vulcanite CuTe [Pmmn] was studied in r2SCAN+rVV10, where its distance between the nearest copper and tellurium atoms equals 2.59 Å.